{"compound": "Tl2ZnSnTe4", "space_group": "I-42m", "method": "r2SCAN+rVV10", "average Bader volume per Tl atom [Å3]": 28.9, "average Bader volume per Zn atom [Å3]": 16.3, "average Bader volume per Sn atom [Å3]": 23.4, "average Bader volume per Te atom [Å3]": 38.7}